First-principles data

InS6Sb3 (P2_1/m) by r2SCAN+rVV10 => cell volume 553.4 Å³, number of atoms in the cell 20, volume per atom 27.67 Å³
BiCs4Cu4Sb3Tl4 (R3m) by GGA-PBEsol => unit cell volume (hexagonal axes) 1556 Å³, number of atoms in the cell 48
Al2PSb (R3m) by GGA-PBE => cell volume (hexagonal axes) 303.2 Å³, number of formula units Z 3
AgTi (I41/amd) by MACE-MPA-0 (machine-learned potential) => volume of the unit cell (Z = 4) 139.5 Å³, volume per atom 17.44 Å³
DyF6Y (P321) by r²SCAN => unit-cell volume (24 atoms) 273.8 Å³
N2Zr3 (Fddd) by r2SCAN+rVV10 => conventional cell volume 1162 Å³, number of formula units Z 16
TeZn by GGA-PBEsol => volume of the unit cell 223.5 Å³, number of formula units Z 4
LiPZn (F-43m) by GGA-PBEsol => unit cell volume (12 atoms) 182.7 Å³
CsNb3O10Pb2 (Pmc2_1) by r²SCAN => unit-cell volume 487.0 Å³, number of atoms in the cell 32
MoO3 (Pc) by r²SCAN => cell volume V 216.3 Å³, number of atoms in the cell 16
Pt4BeZn3 (P4/mmm) by r²SCAN => cell volume 107.6 Å³, number of formula units Z 1, volume per atom 13.45 Å³
S8Sn3Ti (P3m1) by PET-OMat-S+D3(BJ) (machine-learned potential) => unit cell volume 260.6 Å³, number of formula units Z 1